{"compound": "tetragonal SnRh6Mo", "space_group": "P4/mmm, No. 123", "method": "r²SCAN", "bulk modulus [GPa]": 251}
{"compound": "Cu2Zn0.75Mg0.25SiS4", "space_group": "Pmn21", "system": "random alloy", "method": "HSE", "calculated band-gap energy (incl. SOC) [eV]": 2.72, "calculated band gap bowing parameter [eV]": 0.27}
{"compound": "In2Al3GaAs4P2", "space_group": "Cm", "method": "HSE", "min. optical phonon freq. at Γ (imag. as negative) [cm⁻¹]": 44.67}
{"compound": "monoclinic Ir3Rh3Sc2B4", "space_group": "P2/m, No. 10", "method": "r²SCAN", "DOS at EF [per eV per atom]": 0.28}
{"compound": "Ta6Fe5Ni", "space_group": "Immm", "method": "r²SCAN", "μ0M [T]": 0.31, "spin polarization at the Fermi level [%]": 54}
{"compound": "orthorhombic Nb5EuK2O15", "space_group": "Pbam, No. 55", "method": "r²SCAN", "distance to the convex hull [meV/atom]": 4, "cohesive energy [eV/atom]": 6.33, "ρ_calc [g cm⁻³]": 5.02}
{"compound": "R-3m RbLuSe2(0001) deposited on I-42d AgInS2(101)", "method": "r2SCAN+rVV10", "ideal work of separation (W_sep) [J m⁻²]": 0.389, "minimum distance across the interface d_min [Å]": 3.36, "dipole-induced potential shift at the interface [eV]": -3.58}
{"compound": "monoclinic NaHI2O6", "space_group": "C2/c, No. 15", "method": "r²SCAN", "occupation n_1s per H atom": 0.4, "centroid of the occupied H 1s PDOS (E_VBM = 0) [eV]": -7.22, "occupation n_5p per I atom": 2.3, "centroid of the occupied I 5p PDOS (E_VBM = 0) [eV]": -4.88, "occupation n_2p per O atom": 4.9, "centroid of the occupied O 2p PDOS (E_VBM = 0) [eV]": -2.22}
{"compound": "monoclinic ZnCu2SiTe3S", "space_group": "Cm, No. 8", "method": "r²SCAN", "remark": "signs depend on the cell's orientation", "piezoelectric coefficient e31 [C m⁻²]": 0.17, "piezoelectric coefficient e32 [C m⁻²]": -0.03, "piezoelectric coefficient e33 [C m⁻²]": 0.06, "piezoelectric coefficient e35 [C m⁻²]": 0.00}
{"compound": "orthorhombic PtRhCa6", "space_group": "Amm2, No. 38", "method": "r2SCAN+rVV10", "calculated band gap [eV]": 0.0}
{"compound": "tetragonal Li8GeO3N2", "space_group": "I-4m2, No. 119", "method": "r²SCAN", "ΔEf [eV/atom]": -1.4}
{"compound": "SrGa2Ge2O8", "space_group": "P21/c", "system": "Tm on Sr's site, in the growth that favours it most", "method": "r2SCAN with HSE06 band edges", "remark": "further charges may be stable", "formation energy in the +1 charge state with the Fermi level at the valence band maximum [eV]": -1.79}
{"compound": "orthorhombic GaNiNa2F7", "space_group": "Imma, No. 74", "system": "Cd(Na) center (site 1 of 2), sublattice concentration 1/8", "method": "r²SCAN", "remark": "not the ground state", "unit-cell edge length a [Å]": 7.182, "cell length b [Å]": 10.18, "length of lattice vector c [Å]": 7.484, "⟨dNN⟩ (dopant site, 8-fold coordination) [Å]": 2.624, "atomic volume change ΔΩ/Ω0 [%]": 2.002}
{"compound": "CrB-type strontium monosilicide", "space_group": "Cmcm, No. 63", "method": "r²SCAN", "net spin moment [Bohr magnetons per atom]": 0.0}
{"compound": "orthorhombic CuSm2RbSe4", "space_group": "Cmcm, No. 63", "method": "r2SCAN+rVV10", "remark": "4f levels left out", "distance to the convex hull [meV/atom]": 0.0, "ρ_calc [g cm⁻³]": 5.90}
{"compound": "monoclinic Zn2Pd2La", "space_group": "C2/m, No. 12", "method": "r²SCAN", "Vzz at the La nucleus [×10²¹ V/m²]": -9.98, "asymmetry parameter η of the La EFG tensor": 0.18, "unsigned quadrupole coupling constant (QCC) of La [MHz]": 49.7, "highest ν_NQR(La) [MHz]": 10.6, "Vzz at the Pd nucleus [×10²¹ V/m²]": 10.1, "asymmetry parameter η of the Pd EFG tensor": 0.18}